DFT results

Al8N2P4SbAs in #42, +4.5% [001] uniaxial strain by r2SCAN meta-GGA → mean density of states in a window of roughly ±0.4 eV centred on E_F 0.063 states/eV per atom, energy relative to the unstrained structure 9.823 meV atom⁻¹, uniaxial stress (+ tensile, − compressive) 3.923 GPa
MnB4 (manganese tetraboride) in #137, (112) surface plane by r2SCAN meta-GGA → vacuum work function 4.49 eV